NaCa$_{2}$AtO$_{6}$ [No. 14] | r2SCAN meta-GGA | nearest-neighbour bond length d(At–O) 1.98 Å | nearest-neighbour bond length d(Na–O) 2.26 Å | nearest-neighbour bond length d(Ca–O) 2.34 Å